Calculations on CaZrSO$_{6}$ (P312) with GGA-PBEsol yield a unit cell volume (Z = 1) of 107.9 Å³.
Calculations on CsYHgS$_{3}$ (Cmcm) with HSE06+D3 yield a unit cell volume (Z = 4) of 649.0 Å³.
Calculations on Ta$_{3}$Al (Cmcm) with DFT-LDA yield a unit cell volume of 266.1 Å³, a number of formula units Z of 4 and a volume per atom of 16.63 Å³.
With MACE-MPA-0 (machine-learned potential), we obtain for Mg2YIn3 (Cmmm) a unit cell volume of 289.0 Å³ and a number of formula units Z of 2.
Calculations on In$_{3}$Al$_{2}$P$_{5}$ (C2/m) with PET-MAD-S 1.6 (machine-learned potential) yield a unit cell volume of 375.6 Å³ and a number of formula units Z of 2.
Calculations on LaNiC$_{2}$ (Amm2) with r²SCAN+D4 yield a unit cell volume of 110.3 Å³ and a number of formula units Z of 2.
With GGA-PBEsol, we obtain for Au3PS4 (Pmn21) a unit cell volume (16 atoms) of 334.0 Å³.
Calculations on Ba$_{2}$SbBr (R$\bar{3}$m) with r²SCAN+rVV10 yield a unit cell volume (hexagonal axes, Z = 3) of 498.6 Å³.
Calculations on Ca$_{4}$RhGa$_{3}$ (Pmm2) with r²SCAN yield a unit cell volume of 201.5 Å³ and a number of formula units Z of 1.
Calculations on CaMg$_{3}$B$_{16}$ (Pm) with MACE-MPA-0 (machine-learned potential) yield a unit cell volume of 182.4 Å³ and a number of formula units Z of 1.
With HSE, we obtain for MgHgS$_{2}$ (R$\bar{3}$m) a unit cell volume (hexagonal axes) of 292.3 Å³ and a number of formula units Z of 3.
Calculations on Y$_{2}$O$_{2}$S (P6$_{3}$/mmc) with r²SCAN yield a unit cell volume (Z = 2) of 165.2 Å³ and a volume per atom of 16.52 Å³.
Calculations on TaTiN2 (P4/mmm) with revPBE yield a unit cell volume of 41.44 Å³, a number of atoms in the cell of 4 and a volume per atom of 10.36 Å³.
Calculations on SrCaPd$_{2}$Al$_{4}$Si$_{2}$ (C2) with GGA-PBEsol yield a unit cell volume of 373.2 Å³ and a number of atoms in the cell of 20.
With SevenNet-0 (machine-learned potential), we obtain for ZnSiN$_{2}$ (P$\bar{6}$m2) a unit cell volume of 41.26 Å³ and a number of atoms in the cell of 4.
With GGA-PBEsol, we obtain for La3RhIn4 (Im-3m) a unit cell volume (Z = 2) of 424.4 Å³.
Calculations on Tl3SbS4 (I-43m) with r²SCAN+rVV10 yield a unit cell volume (16 atoms) of 450.7 Å³.
Calculations on TlGaSe$_{2}$ (I4/mcm) with r²SCAN yield a unit cell volume of 426.8 Å³ and a number of formula units Z of 4.
Calculations on Zr6PdSe2 (P-62m) with HSEsol yield a unit cell volume of 174.6 Å³ and a number of atoms in the cell of 9.
With r²SCAN, we obtain for YAg$_{5}$ (C2/m) a unit cell volume of 231.8 Å³ and a number of atoms in the cell of 12.
Calculations on Cs$_{2}$Te$_{2}$ (P6$_{3}$/mmc) with r²SCAN yield a unit cell volume of 426.1 Å³ and a number of formula units Z of 2.
With GGA-PBEsol, we obtain for VGeSi (I4mm) a unit cell volume of 80.26 Å³ and a number of formula units Z of 2.
Calculations on NbCu (R$\bar{3}$m) with GGA-PBEsol yield a unit cell volume (hexagonal axes, 6 atoms) of 90.49 Å³ and a volume per atom of 15.08 Å³.
With GGA-PBEsol, we obtain for InIr (Pm$\bar{3}$m) a unit cell volume (2 atoms) of 33.17 Å³.